First-principles data

Compound	Symmetry	Case	Functional	Remark	Result	lab value
Mg2Si	Fm-3m	-	DFT-r2SCAN	-	energy of formation -0.20 eV/atom	formation enthalpy -63.59 kJ/mol (cubic)
Pd2Si	P-62m	-	DFT-HSE06	-	lattice constant a 6.446 Å; lattice constant c 3.500 Å	a = 6.496, c = 3.433 Å (Fe2P type)
AlZnTa(013)	Amm2, no. 38	-	DFT-r2SCAN	-	surface energy 2.17 J/m2	-
GeSiSe₃	C2/m, no. 12	Al_Si	r2SCAN+rVV10 with HSE06 band edges	further charges may be stable	transition level above valence band (0/-1) 0.14 eV; transition level below conduction band (0/-1) 1.40 eV	-
CdAg₂GeSe₃Te	Cm, no. 8	uniaxial strain ∥ [100]: +1%	DFT-PBEsol	-	volume 27.0 Å³/atom	-
Sr₂P₂Se₆	R3̄, no. 148	-	r2SCAN+rVV10 shifted to the HSE06 gap	-	onset of direct absorption at 1 per μm 3.40 eV; theoretical onset above band gap 0.38 eV; onset of direct absorption at 10 per μm 3.58 eV; direct absorption at 589 nm 0.00 per μm; efficiency of an ideal solar cell 0.5 μm thick by direct absorption 1.5 %	-
Zn₃Hg₄MgS₈	P3m1, no. 156	neutral V_Hg (site 4 of 4), cell size N_atoms = 48	DFT-r2SCAN	doubtful: the moment doesn't fit the electron count, so bands are partly filled on this k-mesh	net spin moment of the cell 0.526 μB; largest spin moment on one atom 0.174 μB	-
ZrHf₃Sc₄N₈	R3̄m, no. 166	-	DFT-r2SCAN	-	elastic constant (C11) 486 GPa; elastic constant (C12) 116 GPa; elastic constant (C13) 126 GPa; elastic constant (C33) 467 GPa; elastic constant (C44) 185 GPa; elastic constant (C14) -9.8 GPa	-
RhHgKCl₆	P3̄1c, no. 163	-	r2SCAN+rVV10	-	field gradient Vzz (K) -0.82 ×10²¹ V/m²; field gradient's asymmetry (K) 0.00; quadrupole coupling size (K) 1.19 MHz; highest NQR line (K) 0.596 MHz; field gradient Vzz (Rh) 0.36 ×10²¹ V/m²; field gradient's asymmetry (Rh) 0.00	-
Mo(O2)F5	Immm	-	DFT-HSE06	-	sizes of the largest moments within atomic spheres (O) 0.57 μB; sizes of the largest moments within atomic spheres (Mo) 0.50 μB	-
NiMg₄Sb	Immm, no. 71	-	DFT-r2SCAN	-	interband ε2 (3 eV) 17; interband ε2 (5 eV) 3.8	-
Si₅₉C₄₁ glass (ρ = 2.348 g/cm³)	-	-	r2SCAN with HSE06's shift	a learned potential made the glass; this method failed a lab check: refractive index	refractive index at 633 nm 3.162	-
HgTbKBr₆	P3̄1c, no. 163	-	r2SCAN+rVV10	-	nearest neighbours (Tb–Br) 2.81 Å; nearest neighbours (Hg–Br) 2.82 Å; nearest neighbours (K–Br) 3.23 Å	-
Co₂AgAc₃O₉	Cc, no. 9	-	r2SCAN+U	-	sizes of spin moments (with spin-orbit coupling, Ag) 0.56 μB	-
InZnLiP₂	P4̄m2, no. 115	temperature: 300	Boltzmann equation in r2SCAN	-	mean lattice thermal conductivity in r2SCAN at 300 K 15.3 W/(m K); lattice thermal conductivity in its worst direction at 300 K by the Boltzmann equation in r2SCAN 14.12 W/(m K); ratio of the best direction's lattice thermal conductivity to the worst's at 300 K by the Boltzmann equation in r2SCAN 1.13; mean width of the phonons, as a share of their frequency, at 300 K by the Boltzmann equation in r2SCAN 1.75 %; share of the lattice thermal conductivity that is tunnelling between modes at 300 K by the Boltzmann equation in r2SCAN 0.59 %	-
Cu₃TeS₃F	R3m, no. 160	-	DFT-r2SCAN	-	electron density of states mass 1.7 m_e; effective density of conduction states at 300 K 5.7e+19 per cm³; distance to the next conduction band 0.74 eV; hole mass 0.84 m_e; hole density of states mass 0.78 m_e; effective density of valence states at 300 K 1.7e+19 per cm³	-
Be₂CaP₂	P3̄m1, no. 164	-	HSE06 + spin-orbit coupling	-	undoped Seebeck coefficient (900 K) -31 μV/K	-
Ti2Ni2RhIrAl2	P-4m2	-	DFT-r2SCAN	-	theoretical band gap 0.16 eV	-
AlBa₂S₄	P2₁/m, no. 11	-	r2SCAN+rVV10	-	field gradient Vzz (Al) 2.28 ×10²¹ V/m²; field gradient's asymmetry (Al) 0.47; quadrupole coupling size (Al) 8.07 MHz; highest NQR line (Al) 2.33 MHz	-
AlYLa₁₄	P4/mmm, no. 123	-	DFT-r2SCAN	-	bulk modulus 26 GPa	-
CdY2Cu2	P4/mbm	-	DFT-HSE06	-	theoretical band gap 0.00 eV	-
WNbB	Cmcm, no. 63	-	DFT-r2SCAN	-	elastic constant (C11) 512 GPa; elastic constant (C12) 174 GPa; elastic constant (C13) 175 GPa; elastic constant (C22) 551 GPa; elastic constant (C23) 164 GPa; elastic constant (C33) 544 GPa	-
SnNiSe₄	C2/m, no. 12	-	DFT-HSE06	-	theoretical band gap with spin-orbit coupling 0.00 eV	-
SrSe2O5	P-1	at 600 K	DFT-r2SCAN	-	lattice thermal conductivity (a) 0.94 W/(m K); lattice thermal conductivity (b) 0.80 W/(m K); lattice thermal conductivity (c) 0.72 W/(m K)	-
film of A15 Cr₃Si(110) on orthorhombic YF₃(010)	-	-	r2SCAN+rVV10	-	shortest distance across 1.96 Å; interface dipole 1.00 eV	-
CdLaNaCl₆	P3̄1c, no. 163	-	r2SCAN+rVV10	-	field gradient Vzz (Na) 0.089 ×10²¹ V/m²; field gradient's asymmetry (Na) 0.00; quadrupole coupling size (Na) 0.224 MHz; highest NQR line (Na) 0.112 MHz; field gradient Vzz (La) 4.90 ×10²¹ V/m²; field gradient's asymmetry (La) 0.00	-
monoclinic Cu2GeS3	Cc	S on Ge's site	DFT-HSE06	further charges may be stable	transition level above valence band (0/-1) 0.44 eV; transition level below conduction band (0/-1) 0.76 eV; transition level above valence band (-1/-2) 1.03 eV; transition level below conduction band (-1/-2) 0.16 eV	-
Pd₄YLaGe₂	P6̄m2, no. 187	-	DFT-r2SCAN	-	interband ε2 (3 eV) 8.8; interband ε2 (5 eV) 8.4	-
CoB2	Pmmn	-	DFT-r2SCAN	-	net moment 0.30 μB/atom	-
PdTl₂F₃I	Amm2, no. 38	lattice fixed to that of Cs₂PdF₃I	HSEsol	-	theoretical band gap 2.07 eV	-
Ni₃SrBa	P3m1, no. 156	-	r2SCAN+rVV10	-	layer thickness between outermost nuclei 4.78 Å; layer strain when freed 0.3 %; layer spacing in the crystal 8.90 Å; shortest contact between layers 4.68 Å	-
VNa₃Se₄	P4̄2₁c, no. 114	Agᵢ	r2SCAN+rVV10	may include the filling of a band	binding energy of one added Ag atom -0.96 eV	-